Calculated properties

| formula | space group | functional | result |
|---|---|---|---|
| beryllium monoxide (BeO) | P4_2/mnm, no. 136 | r2SCAN+rVV10 | interband spacing to the next-higher band at the electron band edge 3.75 eV; smallest energy separation to the next band among states near the valence band maximum 0.03 eV; hole effective mass in the lightest direction 1.40 m_0; mh* along the heaviest direction 2.95 m_0; absolute VBM offset between spin channels 0.00 eV; energy separation to the next band at the valence band maximum 0.21 eV |
| scheelite-type strontium molybdate(VI) | I4_1/a, no. 88 | r2SCAN+rVV10 | interband spacing to the next-higher band at the electron band edge 0.30 eV; smallest energy separation to the next band among states near the valence band maximum 0.00 eV; hole effective mass in the lightest direction 2.50 m_0; mh* along the heaviest direction 13.29 m_0; absolute VBM offset between spin channels 0.00 eV; energy separation to the next band at the valence band maximum 0.00 eV |
| Ga3Al2O6(AsO4) | R-3, no. 148 | r2SCAN+rVV10 | interband spacing to the next-higher band at the electron band edge 1.18 eV; smallest energy separation to the next band among states near the valence band maximum 0.45 eV; hole effective mass in the lightest direction 4.21 m_0; absolute VBM offset between spin channels 0.00 eV; energy separation to the next band at the valence band maximum 0.88 eV |